DFT results

orthorhombic NpSi (Cmcm)
functional: r2SCAN
single-crystal elastic constant C11: 130 GPa
single-crystal elastic constant C12: 40.4 GPa
single-crystal elastic constant C13: 54.6 GPa
single-crystal elastic constant C22: 106 GPa
single-crystal elastic constant C23: 46.1 GPa
single-crystal elastic constant C33: 148 GPa